Calculated properties

Ca3ZnP (space group Pnma) was studied in r²SCAN+rVV10, where its net magnetic moment equals 0.00 μB/atom.

Within r²SCAN, TaNiB (space group Cmcm) is found to have a unscreened plasma energy of free electrons of 3.63 eV, a least unscreened plasma energy over polarisations of 2.11 eV, a lowest plasmon of 21.32 eV, a sunlight absorbed by an opaque piece of 44 %, a daylight through a 10 nm film of 19 % and a width of hyperbolic range of 0.00 eV.

Within r²SCAN, hexagonal Hf₆RhTe₂ (space group P-62m) is found to have a states at Fermi level with spin-orbit coupling of 0.52 per eV per atom.

Within r²SCAN, tetragonal AgMg₂Sc (space group I4/mmm) is found to have a shear modulus of 29.4 GPa, a Young's modulus of 75.7 GPa, a Poisson ratio of 0.29, a density of 4.05 g/cm³, a hydrostatic bulk modulus of 58.5 GPa and a universal anisotropy index of 1.7.

Within r²SCAN+D3(BJ), triclinic C₄₄H₃₄N₂O₆ (space group P-1) is found to have a theoretical smallest direct gap of 1.070 eV.

Within r²SCAN, orthorhombic Co₄Si₁₀Th₇U (space group Amm2) is found to have a theoretical band gap of 0.00 eV.

Within PBEsol, rhombohedral ILaNa₂O₆ (space group R-3) (+2% biaxial strain in the (11-20) plane, other dimensions held) is found to have a lowest optical phonon at the zone centre (negative if imaginary) of 71.97 cm⁻¹, a mean electronic relative permittivity of 3.734 and a long-wavelength refractive index (mean over directions) of 1.932.

Within r²SCAN, tetragonal In₃La₄Pd (space group P4/mmm) is found to have a unscreened plasma energy of free electrons of 3.56 eV, a least unscreened plasma energy over polarisations of 3.07 eV, a lowest plasmon of 11.18 eV, a plasmonic quality −ε1/ε2 at 633 nm of 0.10, a sunlight absorbed by an opaque piece of 41 % and a daylight through a 10 nm film of 23 %.

monoclinic CuPt₃Rh (space group P2₁/m) was studied in r²SCAN + spin-orbit coupling, where its magnetic anisotropy constant equals 5.24 MJ/m³, its magnetic anisotropy energy equals 2.4 meV per magnetic atom, its magnetic anisotropy field equals 55 T, its magnetic hardness parameter equals 10.77, its bound on the energy product equals 11 kJ/m³ and its spin magnetisation equals 0.24 T.

Within PBE0, La on Hf's site next to Si on Hf's site in HfO2 (space group Pca21) is found to have a binding energy (positive if they attract) (La_Hf(-1) + Si_Hf(+1) → La_Hf–Si_Hf(0)) of 0.85 eV and a binding energy (positive if they attract) (La_Hf(-1) + Si_Hf(0) → La_Hf–Si_Hf(-1)) of 0.72 eV.

ErAu4 (space group I4/m) was studied in r²SCAN, where its states at the Fermi level equals 0.28 per eV per atom.

Within r²SCAN, tetragonal BeF₂ (space group I-42d) is found to have a shear modulus of 16 GPa and a Young's modulus of 33 GPa.